[DFT (PBEsol)] W₂Al₃ (space group I4/mmm, No. 139): cell volume V (Z = 2) = 152.1 Å³
[DFT (PBEsol)] Sc2O2Se (space group I4/mmm): cell volume V = 144.0 Å³, number of atoms in the cell = 10, volume per atom = 14.40 Å³
[LAK] TiVW2 (space group P4/mmm): cell volume V (4 atoms) = 62.68 Å³, volume per atom = 15.67 Å³
[r2SCAN+U] Fe₂MoO₆ (space group I4₁md, No. 109): cell volume V = 774.7 Å³, number of formula units Z = 8
[SevenNet-l3i5 (machine-learned potential)] Sr₂PdSe₃ (space group Immm, No. 71): cell volume V = 335.1 Å³, number of atoms in the cell = 12
[r2SCAN meta-GGA] Mo₂CoP₃ (space group P6₃/mmc, No. 194): cell volume V (Z = 2) = 162.2 Å³, volume per atom = 13.52 Å³
[r2SCAN meta-GGA] Ca₃ZnIn (space group Cmcm, No. 63): cell volume V = 594.8 Å³, number of formula units Z = 4, volume per atom = 29.74 Å³
[PET-OMat-S (machine-learned potential)] HgCdSSe (space group P3m1): cell volume V = 227.5 Å³, number of formula units Z = 2
[r2SCAN+rVV10] Cs2CdCl2F2 (space group I4/mmm): cell volume V (14 atoms) = 359.1 Å³
[HSE12] LaRh₂NiB (space group P4/mmm, No. 123): cell volume V (Z = 1) = 73.07 Å³
[DFT-LDA] Zr5In7Ga5Sn3 (space group F222): cell volume V = 1566 Å³, number of formula units Z = 4
[r2SCAN meta-GGA] CaTi₂SnO₆ (space group R3, No. 146): cell volume V (hexagonal axes, 30 atoms) = 357.6 Å³
[revPBE] rocksalt niobium carbide: cell volume V (8 atoms) = 91.16 Å³
[DFT (PBEsol)] Cd₂SeS (space group Pmc2₁, No. 26): cell volume V = 211.8 Å³, number of formula units Z = 2
[rev-vdW-DF2] Ge2SbScTe5 (space group P3m1): cell volume V = 262.1 Å³, number of atoms in the cell = 9
[r2SCAN meta-GGA] Hf₂Ti₃Ir (space group R3̄m, No. 166): cell volume V (hexagonal axes, Z = 3) = 323.4 Å³